Computed values

When YAu2GaAl (P4/nmm, tetragonal) ((001) plane strained biaxially by +0.8%) is calculated with r2SCAN, the electronic density of states near the Fermi level (within about 0.2 eV) is 0.433 states/eV per atom and the average in-plane stress (σ_xx + σ_yy)/2 (tensile > 0) is 0.842 GPa.

We ran LDA (VWN) on NpFe2Si2 (I4/mmm, tetragonal) (+4.5% biaxial strain in (001), no Poisson relaxation) and found that its electronic density of states near the Fermi level (within about 0.2 eV) is 3.511 states/eV per atom and its largest on-site spin moment is 0.000 μ_B.